Simulation summary

1. smirnite (Bi₂O₅Te): r2SCAN+rVV10 depth of the self-trapped electron's level 0.76 eV, electron self-trapping energy 0.02 eV, self-trapping energy of an electron on a metal or metalloid 0.02 eV